## BaPbBr (R-3m)
r2SCAN+D3(BJ) results
volume of the conventional unit cell (hexagonal axes): 673.5 Å³
number of formula units Z: 6
volume per atom: 37.42 Å³

## ordered Cd0.5Hg0.5Se (#8)
DFT (LDA) results
volume of the conventional unit cell (16 atoms): 445.5 Å³

## EuHgSn (P63mc)
DFT (r2SCAN) results
volume of the conventional unit cell: 165.9 Å³
number of formula units Z: 2

## Ta15Se28 (#150)
r2SCAN+rVV10 results
volume of the conventional unit cell: 955.0 Å³
number of atoms in the cell: 43

## RuNbN2 (#156)
MACE-MPA-0 (machine-learned potential) results
volume of the conventional unit cell (Z = 1): 49.58 Å³

## AlCu (P-6m2)
DFT (PBEsol) results
volume of the conventional unit cell: 26.68 Å³
number of formula units Z: 1
volume per atom: 13.34 Å³

## ZrIrPtZn (#119)
DFT (LDA) results
volume of the conventional unit cell: 122.8 Å³
number of atoms in the cell: 8
volume per atom: 15.35 Å³

## LaAuO2 (#194)
DFT (r2SCAN) results
volume of the conventional unit cell: 155.1 Å³
number of formula units Z: 2